Calculations on La2Ag4Zn3 (space group Fmmm) with DFT-r2SCAN (remark: elastically unstable) yield a second-order elastic constant C44 of 38.9 GPa, a second-order elastic constant C55 of -26.2 GPa and a second-order elastic constant C66 of 30.4 GPa.
Calculations on La₂GeTaN₅ (space group Cmc2₁) with DFT-r2SCAN yield an occupation n_4p per Ge atom of 1.2, a centre of gravity of the occupied Ge 4p states with respect to the top of the valence band of -3.98 eV, an occupation n_5d per Ta atom of 2.6, a centre of gravity of the occupied Ta 5d states with respect to the top of the valence band of -3.18 eV, an occupation n_2p per N atom of 4.1 and a centre of gravity of the occupied N 2p states with respect to the top of the valence band of -2.23 eV.
With DFT-r2SCAN, we obtain for intermetallic Hf₂ZnGa (space group Amm2) an occupation n_5d per Hf atom of 3.2, a hafnium 5d band centre (filled states only, Fermi level at zero) of -1.74 eV, an occupation n_3d per Zn atom of 9.9, a zinc 3d band centre (filled states only, Fermi level at zero) of -7.40 eV, an occupation n_4s per Ga atom of 1.2 and a gallium 4s band centre (filled states only, Fermi level at zero) of -6.99 eV.
With DFT-r2SCAN, we obtain for Nb2(PO4)3 (space group C2/c) an arithmetic mean of the phonon frequencies of 484 cm-1, an equivalent Debye temperature for the first phonon frequency moment of 929 K, a widest gap in the phonon density of states of 195 cm-1, a ZPVE of 90.1 meV/atom and a specific heat at constant volume at 298 K of 0.589 J/g·K.
With DFT-r2SCAN, we obtain for cubic perovskite potassium magnesium trichloride an energy separation between the two highest valence bands of 0.00 eV.
Calculations on the tungsten aluminum silicide W₂AlSi (space group P4mm) with DFT-r2SCAN yield a worst-axis ρ_0λ of 58.2 ×10⁻¹⁶ Ω m².
Calculations on GdCu₃(OH)₆Cl₃ (space group P3̄m1) with r2SCAN+U yield an O–H nearest-neighbor distance of 0.97 Å, a Cu–O nearest-neighbor distance of 1.98 Å, a H–Cl nearest-neighbor distance of 2.36 Å and a Gd–O nearest-neighbor distance of 2.40 Å.
With DFT-PBEsol, we obtain for KAsF6 (space group R-3) (on the lattice of KPF6) a lowest zone-center optical phonon frequency (negative if imaginary) of 56.16 cm-1, an average ε_∞ of 2.068, an orientationally averaged refractive index in the long-wavelength limit of 1.438 and an optical anisotropy Δn (n_e − n_o) of 0.015.